Calculated properties

ZrSc$_{2}$Te$_{3}$ in R$\bar{3}$m, No. 166 / r2SCAN+rVV10 / magnetic moment: 0.00 μB/formula unit